IrSeBr (space group P6_3mc) by r2SCAN => total magnetic moment per atom 0.00 μB per atom
Cs2SrCdBr6 (space group P-3m1) by r2SCAN => total magnetic moment per atom 0.00 μB per atom